Q: What does r2SCAN+rVV10 give for Mo3Te2S4 (Cmcm)?
A: The volume is 20.8 Å^3/atom.

Q: What does r2SCAN give for LaZrSn (I4/mmm, no. 139)?
A: The shear modulus μ is 38 GPa and the elastic modulus (E) is 95 GPa.

Q: What does EAM (force field) give for hcp Re (P63/mmc) (at 8 GPa) (remark: without LO-TO splitting)?
A: The highest-frequency Γ mode without LO–TO splitting is 255 1/cm.

Q: What does r2SCAN+rVV10, from the optical spectrum give for Y7Ru2Rh4Cl2 (I4/mmm, no. 139) (wavelength: 633, thickness: 10)?
A: The plasma frequency of the Drude term is 3.32 eV.